- monoclinic La8Co3Pt2 [No. 12]: DFT-r2SCAN worst-axis ρ0λ 48.5 ×10⁻¹⁶ Ω m²
- rhombohedral Si5CGe4 [No. 160]: DFT-HSE06 calculated energy band gap 0.0 eV
- monoclinic Cu2Ag2Zn3 [No. 12]: DFT-r2SCAN electron occupation of the 3d subshell per copper atom 9.8, occupied Cu 3d band centre relative to EF -3.11 eV, electron occupation of the 4d subshell per silver atom 9.8, occupied Ag 4d band centre relative to EF -5.54 eV, electron occupation of the 3d subshell per zinc atom 10, occupied Zn 3d band centre relative to EF -7.83 eV
- chalcostibite-type copper antimony diselenide, Sb_i: DFT-HSE06 transition level (+1/+3) above Ev 0.44 eV, transition level (+1/+3) below Ec 0.76 eV
- trigonal La2ScS3 [No. 164]: DFT-r2SCAN elastic constant C11 140 GPa, elastic constant C12 45.3 GPa, elastic constant C13 76.5 GPa, elastic constant C33 127 GPa, elastic constant C44 70.0 GPa, elastic constant C14 28.1 GPa
- Zr2WIn [P4/mmm]: DFT-r2SCAN absorption cross section per unit volume of a small sphere in water from 400 to 700 nm 8.8 μm²/μm³, absorption cross section per unit volume of a small sphere in water from 700 to 1350 nm 4.6 μm²/μm³
- tetragonal SrHfRh [No. 129]: DFT-r2SCAN absorption cross section per unit volume of a small sphere in water from 400 to 700 nm 19 μm²/μm³, absorption cross section per unit volume of a small sphere in water from 700 to 1350 nm 6.0 μm²/μm³
- rhombohedral ordered In0.8Al0.2Sb0.8As0.2 [No. 160]: MACE-MPA-0 (machine-learned potential) C44 16.15 GPa, Poisson's ratio (Hill) 0.312, hardness (Vickers, empirical estimate) 2.830 GPa, polycrystalline longitudinal sound velocity 3.637 km s⁻¹, shear sound speed (polycrystalline) 1.899 km s⁻¹, Debye temperature from elastic wave velocities 196.2 K
- tetragonal Cs2MoOBr5 [No. 107], -3% isotropic strain within the (001) plane: CHGNet 0.3.0 (machine-learned potential) strain energy per atom 2.173 meV/atom, average of the two in-plane principal stresses (tension taken as positive) -0.327 GPa
- monoclinic In8Sn3Bi2 [No. 12]: DFT-r2SCAN ⟨V_Bader⟩(In) 26.8 Å^3, ⟨V_Bader⟩(Sn) 28.9 Å^3, ⟨V_Bader⟩(Bi) 35.2 Å^3
- η-Mn3N2 [I4/mmm], (110) surface, ending in Mn3N2 over Mn3N2: DFT-r2SCAN change in distance of the outermost Mn atoms from the slab midplane on relaxation 0.01 angstrom, change in distance of the outermost N atoms from the slab midplane on relaxation -0.03 angstrom
- monoclinic Ca5Zn4 [No. 14]: DFT-r2SCAN PDOS(EF) of calcium 3d orbitals per eV per atom of Ca 0.79, PDOS(EF) of zinc 3d orbitals per eV per atom of Zn 0.005